Formula, Symmetry, System, Method, Remark, Result
cubic K3AlF6, -, electron carriers, r2SCAN with spin–orbit coupling, -, Seebeck coefficient at 300 K (doping 1e+18 per cm³) -418 μV/K; Seebeck coefficient at 300 K (doping 1e+19 per cm³) -226 μV/K; Seebeck coefficient at 300 K (doping 1e+20 per cm³) -75 μV/K
La3 O14 Y1 Zr4, R-3m, mobile holes (h⁺), r2SCAN with spin–orbit coupling, -, Seebeck coefficient at 300 K (doping 1e+18 per cm³) 710 μV/K; Seebeck coefficient at 300 K (doping 1e+19 per cm³) 512 μV/K; Seebeck coefficient at 300 K (doping 1e+20 per cm³) 322 μV/K; Seebeck coefficient at 300 K (doping 1e+21 per cm³) 148 μV/K
Al2SeS2, I41md, holes, r2SCAN with spin–orbit coupling, -, Seebeck coefficient at 300 K (doping 1e+18 per cm³) 701 μV/K; Seebeck coefficient at 300 K (doping 1e+19 per cm³) 503 μV/K; Seebeck coefficient at 300 K (doping 1e+20 per cm³) 306 μV/K; Seebeck coefficient at 300 K (doping 1e+21 per cm³) 121 μV/K
α-Mg2V2O7, P21/c, mobile holes (h⁺), r2SCAN with spin–orbit coupling, "The holes are so heavy that they may hop rather than move in bands, which the calculation assumes", Seebeck coefficient at 300 K (doping 1e+18 per cm³) 711 μV/K; Seebeck coefficient at 300 K (doping 1e+19 per cm³) 512 μV/K; Seebeck coefficient at 300 K (doping 1e+20 per cm³) 316 μV/K; Seebeck coefficient at 300 K (doping 1e+21 per cm³) 128 μV/K
Ca4 O6 Pd1, R-3c, electron carriers, HSE06 with spin–orbit coupling, -, Seebeck coefficient at 300 K (doping 1e+18 per cm³) -690 μV/K; Seebeck coefficient at 300 K (doping 1e+19 per cm³) -492 μV/K; Seebeck coefficient at 300 K (doping 1e+20 per cm³) -298 μV/K; Seebeck coefficient at 300 K (doping 1e+21 per cm³) -128 μV/K
ordered Sr0.75Ca0.25S, Cmmm, electron carriers, HSE06 with spin–orbit coupling, -, Seebeck coefficient at 300 K (doping 1e+18 per cm³) -494 μV/K; Seebeck coefficient at 300 K (doping 1e+19 per cm³) -299 μV/K; Seebeck coefficient at 300 K (doping 1e+20 per cm³) -125 μV/K; Seebeck coefficient at 300 K (doping 1e+21 per cm³) -31 μV/K
O2 Si1, R-3, mobile holes (h⁺), HSE06 with spin–orbit coupling, "The holes are so heavy that they may hop rather than move in bands, which the calculation assumes", Seebeck coefficient at 300 K (doping 1e+18 per cm³) 755 μV/K; Seebeck coefficient at 300 K (doping 1e+19 per cm³) 556 μV/K; Seebeck coefficient at 300 K (doping 1e+20 per cm³) 358 μV/K; Seebeck coefficient at 300 K (doping 1e+21 per cm³) 158 μV/K
Cu2 Hf1 S2 Se1, C2/m, mobile holes (h⁺), r2SCAN with spin–orbit coupling, "The undoped crystal's own electrons and holes change the coefficient by 10 μV/K or more up to 10¹⁹ per cm³ at 900 K, and the second set's often at heavier doping and lower temperature too. Those values hang on the gap, and on giving electrons and holes the same relaxation time. r2SCAN usually makes a gap too narrow", Seebeck coefficient at 300 K (doping 1e+18 per cm³) 482 μV/K; Seebeck coefficient at 300 K (doping 1e+19 per cm³) 290 μV/K; Seebeck coefficient at 300 K (doping 1e+20 per cm³) 145 μV/K; Seebeck coefficient at 300 K (doping 1e+21 per cm³) 79 μV/K
Bi1 K1 P2 S6, P21, mobile holes (h⁺), HSE06 with spin–orbit coupling, -, Seebeck coefficient at 300 K (doping 1e+18 per cm³) 607 μV/K; Seebeck coefficient at 300 K (doping 1e+19 per cm³) 410 μV/K; Seebeck coefficient at 300 K (doping 1e+20 per cm³) 225 μV/K; Seebeck coefficient at 300 K (doping 1e+21 per cm³) 78 μV/K
K2 O6 Si2 Zn1, C2221, electron carriers, HSE06 with spin–orbit coupling, -, Seebeck coefficient at 300 K (doping 1e+18 per cm³) -392 μV/K; Seebeck coefficient at 300 K (doping 1e+19 per cm³) -203 μV/K; Seebeck coefficient at 300 K (doping 1e+20 per cm³) -63 μV/K
Bi1 Ir1 Zr1, F-43m, electron carriers, HSE06 with spin–orbit coupling, -, Seebeck coefficient at 300 K (doping 1e+18 per cm³) -242 μV/K; Seebeck coefficient at 300 K (doping 1e+19 per cm³) -91 μV/K; Seebeck coefficient at 300 K (doping 1e+20 per cm³) -31 μV/K
La1 O9 P3, C2221, mobile holes (h⁺), r2SCAN with spin–orbit coupling, -, Seebeck coefficient at 300 K (doping 1e+18 per cm³) 730 μV/K; Seebeck coefficient at 300 K (doping 1e+19 per cm³) 531 μV/K; Seebeck coefficient at 300 K (doping 1e+20 per cm³) 333 μV/K; Seebeck coefficient at 300 K (doping 1e+21 per cm³) 136 μV/K
defect chalcopyrite ZnIn2Se4, -, mobile holes (h⁺), r2SCAN with spin–orbit coupling, -, Seebeck coefficient at 300 K (doping 1e+18 per cm³) 499 μV/K; Seebeck coefficient at 300 K (doping 1e+19 per cm³) 310 μV/K; Seebeck coefficient at 300 K (doping 1e+20 per cm³) 153 μV/K; Seebeck coefficient at 300 K (doping 1e+21 per cm³) 54 μV/K
Na6 P4 W1, P63mc, mobile holes (h⁺), r2SCAN with spin–orbit coupling, "The undoped crystal's own electrons and holes change the coefficient by 10 μV/K or more up to 10¹⁸ per cm³ at 900 K, and the second set's often at heavier doping and lower temperature too. Those values hang on the gap, and on giving electrons and holes the same relaxation time. r2SCAN usually makes a gap too narrow. HSE06 gives these bands a gap of 1.80 eV", Seebeck coefficient at 300 K (doping 1e+18 per cm³) 705 μV/K; Seebeck coefficient at 300 K (doping 1e+19 per cm³) 507 μV/K; Seebeck coefficient at 300 K (doping 1e+20 per cm³) 309 μV/K; Seebeck coefficient at 300 K (doping 1e+21 per cm³) 115 μV/K
orthorhombic SrZrO3, Pnma, mobile holes (h⁺), r2SCAN with spin–orbit coupling, -, Seebeck coefficient at 300 K (doping 1e+18 per cm³) 798 μV/K; Seebeck coefficient at 300 K (doping 1e+19 per cm³) 600 μV/K; Seebeck coefficient at 300 K (doping 1e+20 per cm³) 402 μV/K; Seebeck coefficient at 300 K (doping 1e+21 per cm³) 206 μV/K
As1 Mg2 N3, Cmc21, electron carriers, HSE06 with spin–orbit coupling, -, Seebeck coefficient at 300 K (doping 1e+18 per cm³) -334 μV/K; Seebeck coefficient at 300 K (doping 1e+19 per cm³) -153 μV/K; Seebeck coefficient at 300 K (doping 1e+20 per cm³) -41 μV/K